With r²SCAN, we obtain for Ti3Si (space group P63/mmc) an interband ε2 (0.5 eV) of 81, an interband ε2 (0.75 eV) of 59, an interband ε2 (1 eV) of 39, an interband ε2 (1.25 eV) of 34, an interband ε2 (1.5 eV) of 25 and an interband ε2 (2 eV) of 26.